Calculations on KHf4CN4 (R-3m) with r2SCAN yield a D(EF) with spin-orbit interaction of 0.09 per eV per atom and a cohesive energy with SOC of 6.76 eV atom⁻¹.
With r2SCAN+rVV10, we obtain for Mn3Cr2Te8 (P-3m1) a D(EF) with spin-orbit interaction of 0.38 per eV per atom.
With r2SCAN, we obtain for Tl5Cu14Se10 (C2/m) a D(EF) with spin-orbit interaction of 0.26 per eV per atom.
With r2SCAN, we obtain for Pt4AgB (C2/c) a D(EF) with spin-orbit interaction of 0.39 per eV per atom.
Calculations on Th3AuC (Cmcm) with r2SCAN yield a D(EF) with spin-orbit interaction of 0.76 per eV per atom.
Calculations on Sr2AgBi2 (C2/m) with r2SCAN+rVV10 yield a D(EF) with spin-orbit interaction of 0.20 per eV per atom.
With r2SCAN, we obtain for PuPd5 (Cmmm) a D(EF) with spin-orbit interaction of 0.42 per eV per atom.
Calculations on TaW5 (C2/m) with r2SCAN yield a D(EF) with spin-orbit interaction of 0.32 per eV per atom and a cohesive energy with SOC of 7.66 eV atom⁻¹.
With r2SCAN, we obtain for Ir2CoGa (Fm-3m) a D(EF) with spin-orbit interaction of 0.92 per eV per atom.
Calculations on Ni5AuTe8 (F-43m) with r2SCAN yield a D(EF) with spin-orbit interaction of 0.57 per eV per atom.
Calculations on YUPo4 (Imm2) with r2SCAN+rVV10 yield a D(EF) with spin-orbit interaction of 0.60 per eV per atom.
With r2SCAN, we obtain for HfZr2Rh4As4 (Pm) a D(EF) with spin-orbit interaction of 0.64 per eV per atom.
With r2SCAN, we obtain for TiWC2 (R-3m) a D(EF) with spin-orbit interaction of 0.29 per eV per atom and a cohesive energy with SOC of 7.35 eV atom⁻¹.
With r2SCAN+rVV10, we obtain for MnTi4Te8 (R-3m) a D(EF) with spin-orbit interaction of 0.56 per eV per atom.
With r2SCAN, we obtain for AcCuSn (P6_3/mmc) a D(EF) with spin-orbit interaction of 0.20 per eV per atom.
Calculations on Sc2Pt9Sb (P4/mmm) with r2SCAN yield a D(EF) with spin-orbit interaction of 0.46 per eV per atom.
Calculations on uranium nitride (UN) (R-3m) with r2SCAN yield a D(EF) with spin-orbit interaction of 0.73 per eV per atom.
Calculations on K5Pb24 (I-43m) with r2SCAN yield a D(EF) with spin-orbit interaction of 0.25 per eV per atom.
With r2SCAN, we obtain for Fe2Sn (Pnma) a D(EF) with spin-orbit interaction of 0.73 per eV per atom.
Calculations on HgPd2PtO6 (Cmmm) with r2SCAN yield a D(EF) with spin-orbit interaction of 0.16 per eV per atom.
With r2SCAN, we obtain for La3NiAl3Sn2 (P-62m) a D(EF) with spin-orbit interaction of 0.60 per eV per atom.
With r2SCAN, we obtain for TiTaMoGa (P4mm) a D(EF) with spin-orbit interaction of 0.36 per eV per atom.
Calculations on Ca2NbPt4Ge3 (P-4m2) with r2SCAN yield a D(EF) with spin-orbit interaction of 0.64 per eV per atom.
Calculations on La4GaTeS2 (P2/m) with r2SCAN+rVV10 yield a D(EF) with spin-orbit interaction of 0.53 per eV per atom.